With r²SCAN + spin-orbit coupling, we obtain for negative charge carriers (e⁻) in K3LuV2O8 [P-3m1] a Seebeck coefficient at 300 K (doping 1e+18 per cm³) of -607 μV/K, a Seebeck coefficient at 300 K (doping 1e+19 per cm³) of -410 μV/K, a Seebeck coefficient at 300 K (doping 1e+20 per cm³) of -227 μV/K and a Seebeck coefficient at 300 K (doping 1e+21 per cm³) of -88 μV/K.

Calculations on P4/ncc Sr3SiO5(101) on Fm-3m SrSe(100) with r²SCAN+rVV10 with HSE06 band edges yield a valence offset (film less substrate) of -1.26 eV and a conduction offset (film less substrate) of 1.42 eV.

With DFT-r2SCAN, we obtain for YAu2(SO4)4 [C2/m] a shear modulus of 27.3 GPa, a Young's modulus of 68.1 GPa, a Poisson ratio of 0.25, a density of 4.51 g/cm³, a hydrostatic bulk modulus of 37.5 GPa and a universal anisotropy index of 1.6.

With HSE06 + spin-orbit coupling, we obtain for p-type carriers in LaAg3Se3 [R-3] a highest power factor over relaxation time (with a coefficient of at least 100 microvolt per K, 300 K) of 7.4 ×10¹⁰ W/(m K² s).

With DFT-HSE06, we obtain for K2HgGeBr6 [R3] a theoretical band gap of 1.3 eV.

With DFT-r2SCAN, we obtain for Sr2AuN [R-3m] a theoretical least direct gap of 0.77 eV and a theoretical band gap with spin-orbit coupling of 0.66 eV.

Calculations on selenate jarosite RbFe3(SeO4)2(OH)6 with r²SCAN+U yield a gap slope with pressure of -24.0 meV/GPa, a theoretical gap slope with log volume of 1.04 eV, a theoretical least direct gap slope with log volume of 1.16 eV, a log moment slope with log volume of 0.04 and a hydrostatic bulk modulus of 43.5 GPa.

Calculations on YTa3V2Fe12 [I-4m2] (u: 6.6, double counting: fixed, bands: pbesol, kelvin: 600) with PBEsol+DMFT at 600 K with U = 6.6 eV and a fixed double counting yield a magnetic ions' share of the states at the poorer edge of the gap by DMFT, taken as 0 if there is no gap or a wide band sets it of 0.00 %.

With DFT-r2SCAN, we obtain for Ta2W [I4/mmm] a density of 17.53 g/cm³, an energy above competing phases of -1 meV/atom, a cohesive energy of 8.04 eV/atom and a states at Fermi level of 0.89 per eV per atom.

With r²SCAN+rVV10, we obtain for RbAgVTe3 [P21/m] a formation energy of -0.6 eV per atom.

With DFT-r2SCAN, we obtain for Sr3Ag4Sn4 [Immm] a resistivity times mean free path along worst axis of 48.3 ×10⁻¹⁶ Ω m².

With rigid-ion Morse (force field), we obtain for spinel Mg2SiO4 ((110) in-plane biaxial strain of +2%) an energy relative to the unstrained cell of 8.142 meV/atom and a mean in-plane stress, positive in tension of 6.564 GPa.

With optB88-vdW, we obtain for a neutral Sc interstitial in Y2Sc3InN6 [Pmm2] (24-atom cell) a theoretical widest gap near the Fermi level of 0.266 eV and a theoretical gap between filled and empty levels of 0.000 eV.

With PBE0, we obtain for Cr5B3 [I4/mcm] a spin moment of Cr of 2.22 μB.

With r²SCAN+U, we obtain for LiV2O5 [Pnma] a formation energy of -2.4 eV per atom.

With MACE-MPA-0 (machine-learned potential), we obtain for K3Nb2BiO9 [P-3m1] a volume of 14 Å³ per atom.

With r²SCAN+rVV10, we obtain for C13H13ClN2OS [P-1] a mean Bader charge (C) of 0.19 e, a mean Bader charge (H) of 0.13 e, a mean Bader charge (O) of -1.22 e, a mean Bader charge (N) of -1.32 e, a mean Bader charge (S) of -0.04 e and a mean Bader charge (Cl) of -0.25 e.

Calculations on HgZnS2 [Pnma] with r²SCAN+rVV10 yield an electron mass within layers of 0.17 m_e, an electron density of states mass of 0.20 m_e, an effective density of conduction states at 300 K of 2.2e+18 per cm³, a distance to the next conduction band of 0.80 eV, a hole mass of 0.74 m_e and a hole mass within layers of 0.55 m_e.

Calculations on Ti4AsSiN2 [P-6m2] with DFT-r2SCAN yield a resistivity at 300 K of 28 μΩ cm.

With DFT-r2SCAN, we obtain for Cu4SnGeTe6 [Cm] (uniaxially strained by +0.5% along [010]) a longest distance from Sn to its first shell of neighbours of 2.861 Å and a mean transverse strain of -0.146 %.

With r²SCAN+rVV10, we obtain for a film of ZnCl2 (100) on BaS (100) a work of separation of 0.789 J/m², a shortest distance across of 2.22 Å and an interface dipole of 1.82 eV.

With r²SCAN+U, we obtain for SrMn6O11 [Cmc21] an electron mass (along a) of 1.9 m_e, an electron mass (along b) of 4.3 m_e and an electron mass (along c) of 42 m_e.

With DFT-HSE06, we obtain for BaCu2(PO4)2 [P-1] an electronic permittivity of 2.84, a refractive index of 1.69, a birefringence of 0.065, a reflectance below the gap of 0.065 and an electronic polarisability of 16.5 Å³ per formula unit.

With DFT-r2SCAN, we obtain for Zr2V3Pt [P63/mmc] a volume of 17 Å³ per atom.